Computed values

Q: What does HSE06 give for ZnSnP₂(100) on a Si₃Ge(110) [diamond structure (100)] substrate (remark: not checked against measurements)?
A: The E_v(ZnSnP₂) - E_v(Si₃Ge) is -0.77 eV and the E_c(ZnSnP₂) - E_c(Si₃Ge) is 0.12 eV.